Formula  Space group  Method  Result
Br6CdSbTl  P312  HSE06  volume of the conventional unit cell 335.1 Å³; number of formula units Z 1; volume per atom 37.23 Å³
Al5In2N8Sc  P2/m  MACE-MPA-0 (machine-learned potential)  unit cell volume 160.3 Å³; number of formula units Z 1